Computed values

[PBEsol] Cd1 N2 Si1 (space group I-42d), pressurized to 8 GPa: lowest Γ-point phonon frequency excluding acoustic modes (imaginary reported as negative) = 128.8 cm^-1, directionally averaged lattice thermal conductivity κL at 300 K = 31.03 W m⁻¹ K⁻¹, κL perpendicular to c at 300 K = 32.53 W m⁻¹ K⁻¹, lattice thermal conductivity in the c direction at 300 K = 28.04 W m⁻¹ K⁻¹, κl,avg (300 K, no isotope scattering) = 33.33 W m⁻¹ K⁻¹
[r2SCAN] Ba1 Ca1 F2 (space group R-3m): V/N = 26 Å3/atom
[r2SCAN + SOC] γ′-GaSe, mobile electrons: maximum S²σ/τ at 300 K for abs(S) ≥ 100 μV/K = 8.1 ×10¹⁰ W/(m K² s), maximum S²σ/τ at 600 K for abs(S) ≥ 100 μV/K = 36 ×10¹⁰ W/(m K² s)
[r2SCAN0] half-Heusler MnIrSn (remark: in its own antiferromagnetic order): magnetic moment per atom = 0.0 μB/atom
[HSE06] Mg4TiN4 (space group P-1), Al on Mg's site, site 2i at 0.25 0.74 0.5: trap level Et − Ev (+1/0) = 2.74 eV, trap depth Ec − Et (+1/0) = 0.04 eV
[r2SCAN+rVV10] C17H11IN6 (space group Cc): V/N = 12 Å3/atom
[HSE06 + SOC] rhombohedral Bi (space group R-3m): Sa (undoped, 300 K) = -64 uV/K, Sa (undoped, 600 K) = -36 uV/K, Sa (undoped, 900 K) = -9 uV/K, Sc (undoped, 300 K) = -108 uV/K, Sc (undoped, 600 K) = -84 uV/K, Sc (undoped, 900 K) = -68 uV/K
[r2SCAN+rVV10 with HSE06 band edges] film of cubic CoSi(110) on rhombohedral GeTe(11-20) (remark: this method failed a lab check: a barrier's change between two metals on one substrate): electron barrier height = 0.891 eV